Simulation summary

- Ba3MgTa2O9 [P-3m1], F on O's site, site 6i at 0.17 0.83 0.68, in the growth that favours it most: r2SCAN with HSE06 band edges (remark: further charges may be stable) defect formation energy at mid-gap -1.00 eV
- HgCd2SeS2 [No. 36], Li at the Hg position, growth conditions most conducive to defect formation: r2SCAN+rVV10 with HSE06 band edges (remark: further charges may be stable) defect formation energy at mid-gap 0.32 eV
- CsCdP3O9 [No. 62], C at the O position, 4c site at fractional coordinates (0.29, 0.25, 0.32), growth optimized for forming this defect: r2SCAN with HSE06 band edges defect formation energy at mid-gap 4.15 eV
- Ca3N2 [R-3c], P on N's site, in the growth that favours it most: r2SCAN with HSE06 band edges defect formation energy at mid-gap 1.46 eV
- Ca2(Se2O5)(SeO3) [No. 2], S at the O position, 2i site at (0.25, 0.07, 0.96), under the growth conditions most favorable for the defect: r2SCAN with HSE06 band edges (remark: further charges may be stable) defect formation energy at mid-gap 4.26 eV
- Sr3GeO5 [P4/ncc], interstitial Sr, in the growth that favours it most: r2SCAN with HSE06 band edges (remark: further charges may be stable) defect formation energy at mid-gap 4.05 eV
- LiPrO2 [No. 14], vacant Pr site, growth conditions most conducive to defect formation: r2SCAN with HSE06 band edges (remark: further charges may be stable) defect formation energy at mid-gap 0.56 eV
- α-AgGaO2 [R-3m], O vacancy, in equilibrium with the phases into which the crystal would decompose: r2SCAN with HSE06 band edges (remark: further charges may be stable) defect formation energy at mid-gap 2.84 eV
- BiCuO2 [No. 11], Mg at the Cu position, growth conditions most conducive to defect formation: r2SCAN+rVV10 with HSE06 band edges defect formation energy at mid-gap 1.41 eV
- parascandolaite (KMgF3), Ba at the K position, growth conditions most conducive to defect formation: r2SCAN with HSE06 band edges (remark: further charges may be stable) defect formation energy at mid-gap -2.19 eV
- Sc3Ga5O12 [Ia-3d], N on O's site, in the growth that favours it most: r2SCAN with HSE06 band edges (remark: further charges may be stable) defect formation energy at mid-gap 2.21 eV
- CuAlTeS [No. 9], Mg at the Cu position, growth conditions most conducive to defect formation: r2SCAN with HSE06 band edges (remark: further charges may be stable) defect formation energy at mid-gap 1.07 eV
- Zn3BeS4 [No. 121], Li at the Be position, growth conditions most conducive to defect formation: r2SCAN with HSE06 band edges defect formation energy at mid-gap -0.24 eV
- stannite Cu2CdSnTe4, Sn on the Cu site, growth conditions most conducive to defect formation: r2SCAN+rVV10 with HSE06 band edges (remark: further charges may be stable) defect formation energy at mid-gap 1.48 eV
- 2H-WTe2, Nb at the W position, growth conditions most conducive to defect formation: r2SCAN+rVV10 with HSE06 band edges (remark: further charges may be stable) defect formation energy at mid-gap -0.14 eV
- GeP2 [No. 55], C at the P position, 4h site at (0.05, 0.9, 0.5), under the most favorable growth conditions for the defect: r2SCAN+rVV10 with HSE06 band edges defect formation energy at mid-gap 2.35 eV